Within HSE06, the Sr-Ga pair (Sr_Hf–Ga_Hf) in hafnium zirconium oxide (HfZrO4) (space group Pc, no. 7) (alloy with ordered site occupancy) (remark: the host may rearrange around Ga_Hf–Sr_Hf(0); the host may rearrange around Ga_Hf–Sr_Hf(-1)) is found to have a (0/-1) acceptor level above the valence band of 0.73 eV and a (0/-1) acceptor level below the conduction band of 4.85 eV.
Within r2SCAN+D4, zinc-blende BP (space group F-43m) (+3% shear strain between [110] and [001]) is found to have an elastic strain energy of 6.557 meV per atom and a shearing stress (τ) of 6.088 GPa.
In0.8125Ga0.1875As/In0.8125Al0.1875As on In0.8125Al0.1875As(001) was studied in HSE06 + spin-orbit coupling, where its ΔEc (In0.8125Al0.1875As relative to In0.8125Ga0.1875As) equals 0.216 eV, its ΔEv (In0.8125Ga0.1875As relative to In0.8125Al0.1875As) equals 0.108 eV, its calculated band gap of In0.8125Ga0.1875As equals 0.393 eV and its calculated band gap of In0.8125Al0.1875As equals 0.717 eV.
Within r2SCAN+U, cesium lithium neptunium oxide (CsLiNpO3) (space group Cmcm, no. 63) is found to have a main component Vzz of the EFG tensor at Cs of 10.4 ×10²¹ V/m², a Cs quadrupolar asymmetry parameter ηQ of 0.26, an absolute value of eQV_zz/h at the cesium nucleus of 0.865 MHz, a highest-frequency Cs NQR line of 0.184 MHz, a main component Vzz of the EFG tensor at Li of -0.154 ×10²¹ V/m² and a Li quadrupolar asymmetry parameter ηQ of 0.89.